Simulation summary

Within HSE06, Zr substituting for Hf in monoclinic hafnium oxide is found to have a (−/0) level relative to the valence band maximum of 5.49 eV and a (−/0) level's depth below the conduction band minimum of 0.23 eV.
Within HSE06, an interstitial H atom in orthorhombic CuBSe$_2$ [Pna2$_1$] is found to have a (−/+) level relative to the valence band maximum of 0.43 eV and a (−/+) level's depth below the conduction band minimum of 2.18 eV.
Within r2SCAN with HSE06 band edges, Li substituting for Mg in wolframite-type magnesium tungstate [P2/c] (remark: further charges may be stable) is found to have a (−/0) level relative to the valence band maximum of 1.06 eV and a (−/0) level's depth below the conduction band minimum of 3.79 eV.
Nb on Mo's site in Na2LuMoO4(PO4) [Ibca] was studied in HSE06, where its (+/2+) level relative to the valence band maximum equals 1.43 eV, its (+/2+) level's depth below the conduction band minimum equals 4.28 eV, its (−/+) level relative to the valence band maximum equals 1.75 eV and its (−/+) level's depth below the conduction band minimum equals 3.96 eV.
Within r2SCAN+rVV10 with HSE06 band edges, C substituting for As in orthorhombic RbGe$_3$As$_3$ [Pnma] (site 4c at 0.04 0.25 0.87) is found to have a (−/0) level relative to the valence band maximum of 0.06 eV and a (−/0) level's depth below the conduction band minimum of 1.16 eV.
Cl substituting for O in tetragonal strontium tungstate [P4/nbm] was studied in r2SCAN with HSE06 band edges (remark: further charges may be stable), where its (0/+) level relative to the valence band maximum equals 3.52 eV and its (0/+) level's depth below the conduction band minimum equals 1.82 eV.
A complex of Si substituting for Zr and Hf substituting for Zr in monoclinic zirconia was studied in HSE06 (remark: some electrons of Hf_Zr–Si_Zr(-2) may be the host's own), where its (2−/−) level relative to the valence band maximum equals 4.83 eV and its (2−/−) level's depth below the conduction band minimum equals 0.38 eV.
Within HSE06, V on Al's site in α-Al2O3 [R-3c] is found to have a (+/2+) level relative to the valence band maximum of 1.30 eV, a (+/2+) level's depth below the conduction band minimum of 6.79 eV, a (0/+) level relative to the valence band maximum of 2.60 eV, a (0/+) level's depth below the conduction band minimum of 5.49 eV, a (−/0) level relative to the valence band maximum of 5.05 eV and a (−/0) level's depth below the conduction band minimum of 3.05 eV.
Within HSE06, N on Se's site in HfSe3 [P21/m] (site 2e at 0.61 0.25 0.83) is found to have a (0/+) level relative to the valence band maximum of 0.01 eV, a (0/+) level's depth below the conduction band minimum of 0.94 eV, a (−/0) level relative to the valence band maximum of 0.45 eV and a (−/0) level's depth below the conduction band minimum of 0.50 eV.
Within r2SCAN+rVV10 with HSE06 band edges, a missing H atom in monoclinic LiTlHPO$_3$ [C2] is found to have a (−/+) level relative to the valence band maximum of 3.01 eV, a (−/+) level's depth below the conduction band minimum of 2.13 eV, a (2−/−) level relative to the valence band maximum of 4.81 eV, a (2−/−) level's depth below the conduction band minimum of 0.33 eV, a (3−/2−) level relative to the valence band maximum of 4.93 eV and a (3−/2−) level's depth below the conduction band minimum of 0.21 eV.
S substituting for P in hexagonal SrIn$_2$P$_2$ [P6$_3$/mmc] was studied in DD-RSH-CAM (remark: further charges may be stable), where its (0/+) level relative to the valence band maximum equals 1.03 eV and its (0/+) level's depth below the conduction band minimum equals 0.00 eV.
Vanadium substituting for W in monoclinic ordered WSe$_{0.5}$S$_{1.5}$ [Pm] (site 1b at 0.49 0.5 1.0) was studied in r2SCAN+rVV10 with HSE06 band edges, where its (−/0) level relative to the valence band maximum equals 0.10 eV and its (−/0) level's depth below the conduction band minimum equals 1.44 eV.
Y substituting for Ba in orthorhombic Ba$_3$AlF$_9$ [Pnma] (site 4c at 0.17 0.25 0.54) was studied in r2SCAN with HSE06 band edges (remark: further charges may be stable), where its (−/+) level relative to the valence band maximum equals 8.03 eV, its (−/+) level's depth below the conduction band minimum equals 0.92 eV, its (2−/−) level relative to the valence band maximum equals 8.38 eV, its (2−/−) level's depth below the conduction band minimum equals 0.57 eV and its (3−/2−) level relative to the valence band maximum equals 8.70 eV.
F substituting for Te in α-germanium telluride was studied in r2SCAN+rVV10 with HSE06 band edges, where its (−/+) level relative to the valence band maximum equals 0.56 eV and its (−/+) level's depth below the conduction band minimum equals 0.16 eV.
Within r2SCAN with HSE06 band edges, F substituting for Se in tetragonal CuZn$_2$AlSe$_4$ [I$\bar{4}$2m] is found to have a (−/+) level relative to the valence band maximum of 1.64 eV and a (−/+) level's depth below the conduction band minimum of 0.59 eV.
A Hf antisite on the Sr site in Ruddlesden-Popper Sr$_2$HfO$_4$ was studied in HSE06 (remark: further charges may be stable; The perfect crystal gains by a distortion that a defect or a carrier set off in another calculation, so it is probably unstable at 0 K, and these numbers are for the undistorted form; From another starting structure this defect rearranged the whole cell, so a lower form exists, its energies are upper limits, and its levels may be wrong), where its (0/2+) level relative to the valence band maximum equals 4.34 eV and its (0/2+) level's depth below the conduction band minimum equals 0.92 eV.
Sb substituting for Ge in yavapaiite-type BaGe(PO$_4$)$_2$ [C2/m] was studied in r2SCAN with HSE06 band edges, where its (−/+) level relative to the valence band maximum equals 3.85 eV and its (−/+) level's depth below the conduction band minimum equals 2.69 eV.
P substituting for S in cubic hafnium disulfide [Fd$\bar{3}$m] was studied in DD-RSH-CAM (remark: further charges may be stable), where its (−/3+) level relative to the valence band maximum equals 1.02 eV and its (−/3+) level's depth below the conduction band minimum equals 0.65 eV.
Within HSE06, a missing Se atom in monoclinic Ga$_2$Se$_5$ [C2/m] (site 4i at 0.41 0 0.12) (remark: By its imaginary polar vibration the perfect crystal would distort at 0 K, and these numbers are for the undistorted form) is found to have a (2−/−) level relative to the valence band maximum of 1.75 eV and a (2−/−) level's depth below the conduction band minimum of 0.11 eV.
Si on N's site in BaSi7N10 [Pc] (site 2a at 0.22 0.16 0.34) was studied in r2SCAN with HSE06 band edges (remark: further charges may be stable), where its (2+/3+) level relative to the valence band maximum equals 0.61 eV, its (2+/3+) level's depth below the conduction band minimum equals 4.66 eV, its (+/2+) level relative to the valence band maximum equals 1.30 eV, its (+/2+) level's depth below the conduction band minimum equals 3.97 eV, its (0/+) level relative to the valence band maximum equals 1.96 eV and its (0/+) level's depth below the conduction band minimum equals 3.32 eV.
Within r2SCAN with HSE06 band edges, C on O's site in Y2Mo4O15 [P21/c] (site 4e at 0.26 0.64 0.38) (remark: further charges may be stable) is found to have a (−/0) level relative to the valence band maximum of 3.92 eV, a (−/0) level's depth below the conduction band minimum of 0.88 eV, a (2−/−) level relative to the valence band maximum of 4.02 eV and a (2−/−) level's depth below the conduction band minimum of 0.78 eV.
Within HSE06, a complex of P substituting for Si and Mg substituting for Si in beta-silicon nitride is found to have a (0/+) level relative to the valence band maximum of 0.10 eV, a (0/+) level's depth below the conduction band minimum of 5.68 eV, a (−/0) level relative to the valence band maximum of 0.90 eV, a (−/0) level's depth below the conduction band minimum of 4.87 eV, a (3−/−) level relative to the valence band maximum of 4.96 eV and a (3−/−) level's depth below the conduction band minimum of 0.81 eV.
Within r2SCAN+rVV10 with HSE06 band edges, a missing I atom in monoclinic Ac$_3$Si$_2$S$_8$I [C2/c] is found to have a (−/+) level relative to the valence band maximum of 2.94 eV and a (−/+) level's depth below the conduction band minimum of 1.06 eV.
Within r2SCAN with HSE06 band edges, Mn on Sc's site in Y2ScInS6 [R3] is found to have a (+/3+) level relative to the valence band maximum of 0.55 eV, a (+/3+) level's depth below the conduction band minimum of 2.10 eV, a (0/+) level relative to the valence band maximum of 0.92 eV, a (0/+) level's depth below the conduction band minimum of 1.72 eV, a (−/0) level relative to the valence band maximum of 1.04 eV and a (−/0) level's depth below the conduction band minimum of 1.60 eV.